DFT results

Ca<sub>2</sub>Mg<sub>3</sub>Al (space group R-3m) by DFT (r2SCAN) -> V<sub>zz</sub>(Ca) -0.81 ×10²¹ V/m², quadrupole asymmetry parameter for calcium 0.00, modulus of the calcium nuclear quadrupole coupling e²Qq/h 0.803 MHz, highest Ca NQR frequency 0.172 MHz, V<sub>zz</sub>(Mg) -0.24 ×10²¹ V/m², quadrupole asymmetry parameter for magnesium 0.71
CsKPtF<sub>6</sub> (space group P-31c) by DFT (r2SCAN) -> V<sub>zz</sub>(Cs) -0.67 ×10²¹ V/m², quadrupole asymmetry parameter for cesium 0.00, modulus of the cesium nuclear quadrupole coupling e²Qq/h 0.056 MHz, highest Cs NQR frequency 0.012 MHz, V<sub>zz</sub>(K) 2.42 ×10²¹ V/m², quadrupole asymmetry parameter for potassium 0.00
PdP2S6 (space group C2) by r2SCAN+rVV10 -> V<sub>zz</sub>(P) -1.05 ×10²¹ V/m², quadrupole asymmetry parameter for phosphorus 0.21
Zn(H<sub>2</sub>PO<sub>4</sub>)<sub>2</sub>·2H<sub>2</sub>O (space group P2<sub>1</sub>/c) by r2SCAN+rVV10 -> V<sub>zz</sub>(Zn) -1.54 ×10²¹ V/m², quadrupole asymmetry parameter for zinc 0.41, modulus of the zinc nuclear quadrupole coupling e²Qq/h 4.55 MHz, highest Zn NQR frequency 1.32 MHz, V<sub>zz</sub>(P) 3.23 ×10²¹ V/m², quadrupole asymmetry parameter for phosphorus 0.92
Ba<sub>2</sub>Ag<sub>2</sub>Sn (space group C2/c) by DFT (r2SCAN) -> V<sub>zz</sub>(Ba) 5.85 ×10²¹ V/m², quadrupole asymmetry parameter for barium 0.40, modulus of the barium nuclear quadrupole coupling e²Qq/h 33.4 MHz, highest Ba NQR frequency 17.1 MHz, V<sub>zz</sub>(Ag) 17.6 ×10²¹ V/m², quadrupole asymmetry parameter for silver 0.23
K<sub>4</sub>Mg<sub>2</sub>SnGe (space group Amm2) by DFT (r2SCAN) -> V<sub>zz</sub>(Ge) -1.67 ×10²¹ V/m², quadrupole asymmetry parameter for germanium 0.42, modulus of the germanium nuclear quadrupole coupling e²Qq/h 7.91 MHz, highest Ge NQR frequency 1.30 MHz
zinc phosphorus trisulfide (Zn<sub>2</sub>P<sub>2</sub>S<sub>6</sub>) (space group R-3) by r2SCAN+rVV10 -> V<sub>zz</sub>(Zn) -1.08 ×10²¹ V/m², quadrupole asymmetry parameter for zinc 0.00, modulus of the zinc nuclear quadrupole coupling e²Qq/h 3.20 MHz, highest Zn NQR frequency 0.959 MHz, V<sub>zz</sub>(P) -0.99 ×10²¹ V/m², quadrupole asymmetry parameter for phosphorus 0.00
Hg2SeO2F2 (space group P2/c) by r2SCAN+rVV10 -> V<sub>zz</sub>(F) 12.0 ×10²¹ V/m², quadrupole asymmetry parameter for fluorine 0.23
Rb<sub>2</sub>Cd<sub>3</sub>(SO<sub>4</sub>)<sub>3</sub>(OH)<sub>2</sub>·2H<sub>2</sub>O (space group Cmc2<sub>1</sub>) by DFT (r2SCAN) -> V<sub>zz</sub>(Rb) 3.37 ×10²¹ V/m², quadrupole asymmetry parameter for rubidium 0.52, modulus of the rubidium nuclear quadrupole coupling e²Qq/h 10.9 MHz, highest Rb NQR frequency 5.68 MHz
Si<sub>2</sub>BAs (space group I-42d) by DFT (r2SCAN) -> V<sub>zz</sub>(As) -1.66 ×10²¹ V/m², quadrupole asymmetry parameter for arsenic 0.00, modulus of the arsenic nuclear quadrupole coupling e²Qq/h 12.5 MHz, highest As NQR frequency 6.23 MHz
DyZnIn (space group P6<sub>3</sub>/mmc) by DFT (r2SCAN) -> V<sub>zz</sub>(Zn) 5.45 ×10²¹ V/m², quadrupole asymmetry parameter for zinc 0.00, modulus of the zinc nuclear quadrupole coupling e²Qq/h 16.1 MHz, highest Zn NQR frequency 4.82 MHz, V<sub>zz</sub>(In) 8.07 ×10²¹ V/m², quadrupole asymmetry parameter for indium 0.00
KLu(C<sub>2</sub>O<sub>4</sub>)<sub>2</sub>·4H<sub>2</sub>O (space group I4<sub>1</sub>/a) by r2SCAN+rVV10 -> V<sub>zz</sub>(K) -1.80 ×10²¹ V/m², quadrupole asymmetry parameter for potassium 0.00, modulus of the potassium nuclear quadrupole coupling e²Qq/h 2.62 MHz, highest K NQR frequency 1.31 MHz, V<sub>zz</sub>(Lu) 0.24 ×10²¹ V/m², quadrupole asymmetry parameter for lutetium 0.00
Zr2Ru (space group I4/mmm) by DFT (r2SCAN) -> V<sub>zz</sub>(Zr) 3.08 ×10²¹ V/m², quadrupole asymmetry parameter for zirconium 0.00, modulus of the zirconium nuclear quadrupole coupling e²Qq/h 13.1 MHz, highest Zr NQR frequency 3.94 MHz, V<sub>zz</sub>(Ru) -0.68 ×10²¹ V/m², quadrupole asymmetry parameter for ruthenium 0.00
LaYPd<sub>4</sub>Si<sub>4</sub> (space group P4/mmm) by DFT (r2SCAN) -> V<sub>zz</sub>(La) 1.38 ×10²¹ V/m², quadrupole asymmetry parameter for lanthanum 0.00, modulus of the lanthanum nuclear quadrupole coupling e²Qq/h 6.87 MHz, highest La NQR frequency 1.47 MHz, V<sub>zz</sub>(Y) -1.22 ×10²¹ V/m², quadrupole asymmetry parameter for yttrium 0.00
CaSc<sub>5</sub>Au<sub>6</sub> (space group Immm) by DFT (r2SCAN) -> V<sub>zz</sub>(Ca) -0.52 ×10²¹ V/m², quadrupole asymmetry parameter for calcium 0.83, modulus of the calcium nuclear quadrupole coupling e²Qq/h 0.510 MHz, highest Ca NQR frequency 0.101 MHz
ScHfAu<sub>6</sub> (space group Pmm2) by DFT (r2SCAN) -> V<sub>zz</sub>(Sc) 0.52 ×10²¹ V/m², quadrupole asymmetry parameter for scandium 0.84, modulus of the scandium nuclear quadrupole coupling e²Qq/h 2.79 MHz, highest Sc NQR frequency 0.552 MHz
VMoCoPt (space group Pmmm) by DFT (r2SCAN) -> V<sub>zz</sub>(V) 2.45 ×10²¹ V/m², quadrupole asymmetry parameter for vanadium 0.54, modulus of the vanadium nuclear quadrupole coupling e²Qq/h 3.09 MHz, highest V NQR frequency 0.641 MHz, V<sub>zz</sub>(Mo) -1.55 ×10²¹ V/m²
Nb<sub>2</sub>RhTe<sub>6</sub> (space group C2/m) by r2SCAN+rVV10 -> V<sub>zz</sub>(Rh) -3.96 ×10²¹ V/m², quadrupole asymmetry parameter for rhodium 0.22, V<sub>zz</sub>(Nb) 5.93 ×10²¹ V/m², quadrupole asymmetry parameter for niobium 0.54, modulus of the niobium nuclear quadrupole coupling e²Qq/h 45.9 MHz, highest Nb NQR frequency 7.46 MHz
La<sub>6</sub>Ag<sub>2</sub>C (space group P2<sub>1</sub>/c) by DFT (r2SCAN) -> V<sub>zz</sub>(Ag) 6.66 ×10²¹ V/m², quadrupole asymmetry parameter for silver 0.17, V<sub>zz</sub>(C) 0.22 ×10²¹ V/m², quadrupole asymmetry parameter for carbon 0.66
MgCoSi<sub>3</sub> (space group Cmmm) by DFT (r2SCAN) -> V<sub>zz</sub>(Mg) 1.01 ×10²¹ V/m², quadrupole asymmetry parameter for magnesium 0.07, modulus of the magnesium nuclear quadrupole coupling e²Qq/h 4.84 MHz, highest Mg NQR frequency 1.45 MHz, V<sub>zz</sub>(Co) -2.88 ×10²¹ V/m², quadrupole asymmetry parameter for cobalt 0.27
Sc<sub>12</sub>Co<sub>6</sub>In (space group Im-3) by DFT (r2SCAN) -> V<sub>zz</sub>(Sc) 1.83 ×10²¹ V/m², quadrupole asymmetry parameter for scandium 0.89, modulus of the scandium nuclear quadrupole coupling e²Qq/h 9.72 MHz, highest Sc NQR frequency 1.91 MHz, V<sub>zz</sub>(Co) 5.54 ×10²¹ V/m², quadrupole asymmetry parameter for cobalt 0.75
TlCdInBr<sub>4</sub> (space group P2<sub>1</sub>/m) by r2SCAN+rVV10 -> V<sub>zz</sub>(Tl) 6.29 ×10²¹ V/m², quadrupole asymmetry parameter for thallium 0.90, V<sub>zz</sub>(Cd) 4.17 ×10²¹ V/m², quadrupole asymmetry parameter for cadmium 0.10, V<sub>zz</sub>(In) -1.93 ×10²¹ V/m², quadrupole asymmetry parameter for indium 0.84
Tl<sub>6</sub>TeS<sub>2</sub> (space group P31m) by r2SCAN+rVV10 -> V<sub>zz</sub>(Te) -8.69 ×10²¹ V/m², quadrupole asymmetry parameter for tellurium 0.00, V<sub>zz</sub>(S) -0.71 ×10²¹ V/m², quadrupole asymmetry parameter for sulfur 0.00, modulus of the sulfur nuclear quadrupole coupling e²Qq/h 1.19 MHz, highest S NQR frequency 0.595 MHz
AuSnIrSe<sub>3</sub> (space group Cmcm) by DFT (r2SCAN) -> V<sub>zz</sub>(Sn) -14.6 ×10²¹ V/m², quadrupole asymmetry parameter for tin 0.53
Ti<sub>4</sub>C<sub>2</sub>SbAs (space group P-6m2) by DFT (r2SCAN) -> V<sub>zz</sub>(As) -10.1 ×10²¹ V/m², quadrupole asymmetry parameter for arsenic 0.00, modulus of the arsenic nuclear quadrupole coupling e²Qq/h 75.6 MHz, highest As NQR frequency 37.8 MHz
La<sub>2</sub>GeSi<sub>3</sub> (space group Fmmm) by DFT (r2SCAN) -> V<sub>zz</sub>(Ge) -10.6 ×10²¹ V/m², quadrupole asymmetry parameter for germanium 0.16, modulus of the germanium nuclear quadrupole coupling e²Qq/h 50.1 MHz, highest Ge NQR frequency 8.33 MHz
Ba<sub>2</sub>Au<sub>2</sub>SnP (space group P-6m2) by DFT (r2SCAN) -> V<sub>zz</sub>(Ba) -3.82 ×10²¹ V/m², quadrupole asymmetry parameter for barium 0.00, modulus of the barium nuclear quadrupole coupling e²Qq/h 21.8 MHz, highest Ba NQR frequency 10.9 MHz, V<sub>zz</sub>(Sn) -10.2 ×10²¹ V/m², quadrupole asymmetry parameter for tin 0.00
Ni<sub>2</sub>PdSi (space group Cmcm) by DFT (r2SCAN) -> V<sub>zz</sub>(Ni) -1.88 ×10²¹ V/m², quadrupole asymmetry parameter for nickel 0.04, modulus of the nickel nuclear quadrupole coupling e²Qq/h 7.36 MHz, highest Ni NQR frequency 3.68 MHz, V<sub>zz</sub>(Pd) -2.52 ×10²¹ V/m², quadrupole asymmetry parameter for palladium 0.13
Rh2ZrGe (space group Cmcm) by DFT (r2SCAN) -> V<sub>zz</sub>(Rh) 7.56 ×10²¹ V/m², quadrupole asymmetry parameter for rhodium 0.26, V<sub>zz</sub>(Zr) 4.37 ×10²¹ V/m², quadrupole asymmetry parameter for zirconium 0.32, modulus of the zirconium nuclear quadrupole coupling e²Qq/h 18.6 MHz, highest Zr NQR frequency 5.48 MHz
Cs2CdHfTe4 (space group Fddd) by r2SCAN+rVV10 -> V<sub>zz</sub>(Hf) -4.49 ×10²¹ V/m², quadrupole asymmetry parameter for hafnium 0.76, modulus of the hafnium nuclear quadrupole coupling e²Qq/h 366 MHz, highest Hf NQR frequency 73.5 MHz, V<sub>zz</sub>(Te) 22.7 ×10²¹ V/m², quadrupole asymmetry parameter for tellurium 0.05
K<sub>3</sub>YPu<sub>2</sub>S<sub>6</sub> (space group C2/m) by r2SCAN+rVV10 -> V<sub>zz</sub>(Y) 2.03 ×10²¹ V/m², quadrupole asymmetry parameter for yttrium 0.04
SrGeOS (space group Pbcm) by DFT (r2SCAN) -> V<sub>zz</sub>(Sr) 5.67 ×10²¹ V/m², quadrupole asymmetry parameter for strontium 0.65, modulus of the strontium nuclear quadrupole coupling e²Qq/h 41.8 MHz, highest Sr NQR frequency 6.72 MHz, V<sub>zz</sub>(Ge) -15.7 ×10²¹ V/m², quadrupole asymmetry parameter for germanium 0.10